tetragonal Ti2CoAl8 in P4/mmm by EAM (force field) => unit cell volume 188.5 Å³, number of formula units Z 1, volume per atom 17.14 Å³